Calculated properties

Ba2CuZn [#38] by DFT-r2SCAN -> width of the energy range where the principal components of Re ε differ in sign 0.00 eV, mean interband ε″ (800–2500 nm) 37
Sr2In2O5 [C2/m], electrons by HSE06 + SOC -> thermoelectric power at 600 K and a carrier density of 1e+18 cm⁻³ -427 μV/K, thermoelectric power at 600 K and a carrier density of 1e+19 cm⁻³ -235 μV/K, thermoelectric power at 600 K and a carrier density of 1e+20 cm⁻³ -83 μV/K
AgAsF6Se3 [#12], CB electrons by HSE06 + SOC -> peak thermoelectric power factor per relaxation time at 300 K 6.6 ×10¹⁰ W/(m K² s), peak thermoelectric power factor per relaxation time at 600 K 12 ×10¹⁰ W/(m K² s), peak thermoelectric power factor per relaxation time at 900 K 15 ×10¹⁰ W/(m K² s)
AsLa2Pd2Si [#187] by DFT-r2SCAN (remark: metallic, and in good metals electrons carry most of the heat) -> electronic heat conductivity λe at 300 K by the Wiedemann–Franz–Lorenz law 17 W m⁻¹ K⁻¹, Pugh ratio (K/G) 2.64, vl 4.50 km s⁻¹, shear wave velocity 2.26 km s⁻¹, average elastic wave velocity vm 2.54 km s⁻¹, characteristic Debye temperature Θ 267 K, theoretical minimum κL 0.63 W m⁻¹ K⁻¹
Cu2HgS3SnTe [#8], +3.6% shear deformation between [001] and [010] by DFT-PBEsol -> energy relative to the unstrained structure 2.263 meV/atom, stress in shear 0.883 GPa
S2Sb2Se [#62] by r2SCAN + SOC (remark: The undoped crystal's own electrons and holes change the coefficient by 10 μV/K or more up to 10¹⁸ per cm³ at 600 K and up to 10¹⁹ at 900 K, and the second set's often at heavier doping and lower temperature too. Those values, of which some even have their sign reversed, hang on the gap, and on giving electrons and holes the same relaxation time. r2SCAN usually makes a gap too narrow. HSE06 gives these bands a gap of 0.73 eV) -> S (undoped, 300 K) 115 μV/K, S (undoped, 600 K) -21 μV/K, S (undoped, 900 K) -75 μV/K
Ga2SrTe4 [#66], (010)-oriented surface, terminated by a half layer of Sr over Te, from the bulk band edges by r2SCAN+rVV10 -> surface electron affinity 3.42 eV
CuI6Zr [#5] by r2SCAN+rVV10 -> net magnetization 0.00 μB per atom
AuSnSr [#62] by DFT-r2SCAN -> lightness (L*) 76, a* value -4, CIE b* -1, chroma in the CIE L*a*b* colour space 4
CdCsDyTe3 [#63] by r2SCAN+rVV10 -> Cs a-axis RMS displacement at 298 K 0.149 angstrom, root-mean-square displacement of cesium atoms along b at 298 K 0.144 angstrom, root mean square atomic displacement (Cs, ∥ c, 298 K) 0.184 angstrom, Dy a-axis RMS displacement at 298 K 0.103 angstrom, root-mean-square displacement of dysprosium atoms along b at 298 K 0.134 angstrom, root mean square atomic displacement (Dy, ∥ c, 298 K) 0.106 angstrom
palladium(III) oxide [#12] by DFT-r2SCAN -> logarithmic volume derivative of the magnetic moment 1.67, bulk modulus (K) 178 GPa
Sr16Ca7AlTaW7O48 [P1] by r2SCANh -> volume 13.5 Å³ per atom
ClF23Mo3S [#1] by optB86b-vdW -> density ρ 3.12 g/cm³, energy relative to competing phases 14 meV/atom
CaNiPt2 [#166] by DFT-r2SCAN -> magnitude of the Ni spin magnetic moment with spin-orbit coupling 0.41 μB, net spin moment with SOC 0.20 μB per formula unit
BiCaO3 [#146] by DFT-r2SCAN (remark: signs depend on the cell's orientation) -> d33 (SHG) 21.2 pm/V, d11 (SHG) -6.98 pm/V, d22 (SHG) -5.18 pm/V, d31 (SHG) -3.03 pm/V
silicon yttrium aluminum oxide glass (Si0.48Y0.36Al0.16O1.74) by r2SCAN+rVV10 (remark: a learned potential made the glass) -> density ρ 3.62 g/cm³
CoMn2Pb [#216] by DFT-PBEsol -> volume 14.3 Å³ per atom
RuTi3 [#225], under 5 GPa pressure by DFT-PBEsol -> theoretical band gap 0.00 eV
As2CaFeMn [#119] by DFT-r2SCAN -> bare plasma frequency ωpl 0.47 eV, square root of the mean-square Fermi velocity 1.31 ×10⁵ m/s, bulk resistivity × electron mean free path 320 ×10⁻¹⁶ Ω m², minimum plasma frequency 0.35 eV, largest intraband plasma frequency 0.52 eV, best-axis ρλ 275 ×10⁻¹⁶ Ω m²
F5MgRh [#15] by r2SCAN + SOC -> valence-band spin splitting 0.00 meV, VB spin-splitting coefficient α 0.00 eV Å, SOC-induced conduction-band spin splitting 0.00 meV, conduction-band spin-splitting coefficient α 0.00 eV Å
Ag3CsSe5Tb2 [#63] by r2SCAN+rVV10 -> electron effective mass m* 0.24 m_e
LaNi2B2 [C2/c] by DFT-r2SCAN -> lightness (L*) 76, a* value -1, CIE b* 2, chroma in the CIE L*a*b* colour space 3
HgIn2Se2Te2 [C2] by DFT (LDA) -> theoretical direct gap Eg,dir 0.331 eV
BeCd2SSe2 [Imm2] by DFT-r2SCAN (remark: without LO-TO splitting) -> maximum zone-center phonon frequency (no LO-TO splitting) 488 cm^-1
F9HgNa2Rb3 [#164] by DFT-r2SCAN -> net magnetization 0.13 μB per atom
AlCo3CuTa [#160] by PET-OMat-S (machine-learned potential) -> volume 12.5 Å³ per atom
CdCu2GeS2Se2 [#42], V_S, Δμ at the growth limit of lowest defect ΔHf by r2SCAN with HSE06 band edges (remark: further charges may be stable) -> formation energy E_f of the defect with charge 0 for a Fermi level at the top of the valence band 1.47 eV
ScPdAg2 [Pmmn] by DFT-r2SCAN -> elastic constant C11 197 GPa, elastic constant C12 71.4 GPa, elastic constant C13 76.6 GPa, elastic constant C22 219 GPa, elastic constant C23 77.0 GPa, elastic constant C33 179 GPa
Cu5IrZn6 [#65] by DFT-r2SCAN -> lightness (L*) 83, a* value 3, CIE b* 11, chroma in the CIE L*a*b* colour space 11
GdGe2Ir [#71] by DFT-r2SCAN -> modulus of rigidity (G) 61.3 GPa, Young modulus 159 GPa, Poisson's ratio ν 0.30, density ρ 10.7 g/cm³, bulk modulus (K) 131 GPa, universal elastic anisotropy index 0.45
C16H13NO5S2Se [#4] by r2SCAN+rVV10 -> H–O nearest-neighbor distance 1.01 angstrom, C–H nearest-neighbor distance 1.08 angstrom, nearest-neighbour spacing d(C–C) 1.35 angstrom, C–N nearest-neighbor distance 1.36 angstrom, C–O nearest-neighbor distance 1.36 angstrom, O–S nearest-neighbor distance 1.45 angstrom
cubic La2Hf2O7(110)/monoclinic Zn2V2O7(021) stack by r2SCAN+rVV10 -> separation work 1.04 J m-2, shortest nearest-neighbor distance across the interface 1.74 angstrom, interface dipole (ID) -1.02 eV